## stannite copper iron tin sulfide, Zn_{Cu} defect, on 1 of 8 sublattice sites
PBEsol+DMFT results
remark: not the ground state
largest local d moment surviving at long times in the paramagnet: 3.810 μ_B
largest instantaneous d-electron local moment: 3.864 μ_B

## MnPd2Ni [P4/mmm, no. 123]
PBEsol+DMFT results
remark: not the ground state
largest local d moment surviving at long times in the paramagnet: 3.926 μ_B
largest instantaneous d-electron local moment: 4.022 μ_B

## Ru2NiSi2 [P3m1, no. 156]
PBEsol+DMFT results
largest local d moment surviving at long times in the paramagnet: 0.419 μ_B
largest instantaneous d-electron local moment: 1.563 μ_B
quasiparticle mass renormalization: 1.398

## MnPtTe [R3m, no. 160], uniaxially strained by -1.5% along [1-100], zero transverse strain
PBEsol+DMFT results
largest local d moment surviving at long times in the paramagnet: 4.160 μ_B
largest instantaneous d-electron local moment: 4.221 μ_B

## ScNi2P2 [P-3m1, no. 164], Ta_{Sc} defect, on 1 of 6 sublattice sites
PBEsol+DMFT results
largest local d moment surviving at long times in the paramagnet: 0.089 μ_B
largest instantaneous d-electron local moment: 1.021 μ_B

## LaCoBC [Cc, no. 9]
PBEsol+DMFT results
largest local d moment surviving at long times in the paramagnet: 0.349 μ_B
largest instantaneous d-electron local moment: 1.491 μ_B
quasiparticle mass renormalization: 1.495

## Ca2Rh3P [R-3m, no. 166]
PBEsol+DMFT results
largest local d moment surviving at long times in the paramagnet: 0.049 μ_B
largest instantaneous d-electron local moment: 1.079 μ_B
quasiparticle mass renormalization: 1.101

## NiPd4In [Cmmm, no. 65]
PBEsol+DMFT results
largest local d moment surviving at long times in the paramagnet: 0.768 μ_B
largest instantaneous d-electron local moment: 1.053 μ_B

## Ti3InB [Pm-3m]
PBEsol+DMFT results
largest local d moment surviving at long times in the paramagnet: 0.142 μ_B
largest instantaneous d-electron local moment: 1.609 μ_B
quasiparticle mass renormalization: 1.218

## wolframite-type indium niobate
PBEsol+DMFT results
largest local d moment surviving at long times in the paramagnet: 0.022 μ_B
largest instantaneous d-electron local moment: 1.355 μ_B

## Pb2RuTaO6 [P4/mmm, no. 123], biaxially strained by +2% in the (110) plane, cell otherwise fixed
PBEsol+DMFT results
largest local d moment surviving at long times in the paramagnet: 0.577 μ_B
largest instantaneous d-electron local moment: 1.350 μ_B
quasiparticle mass renormalization: 1.903

## MgFePt2 [P4/mmm, no. 123], under biaxial strain of -0.5% in the (001) plane
PBEsol+DMFT results
largest local d moment surviving at long times in the paramagnet: 2.783 μ_B
largest instantaneous d-electron local moment: 2.941 μ_B

## CoSi [Pnma]
PBEsol+DMFT results
largest local d moment surviving at long times in the paramagnet: 0.190 μ_B
largest instantaneous d-electron local moment: 1.337 μ_B
quasiparticle mass renormalization: 1.435

## VTe2 (vanadium ditelluride) [P-6m2, no. 187]
PBEsol+DMFT results
largest local d moment surviving at long times in the paramagnet: 0.799 μ_B
largest instantaneous d-electron local moment: 2.011 μ_B
quasiparticle mass renormalization: 1.824

## V2Sn [I4/mmm, no. 139], biaxially strained by +2% in the (100) plane, cell otherwise fixed
PBEsol+DMFT results
largest local d moment surviving at long times in the paramagnet: 0.247 μ_B
largest instantaneous d-electron local moment: 1.948 μ_B
quasiparticle mass renormalization: 1.375

## Ca2PtFeN [P4/mmm]
PBEsol+DMFT results
largest local d moment surviving at long times in the paramagnet: 3.049 μ_B
largest instantaneous d-electron local moment: 3.181 μ_B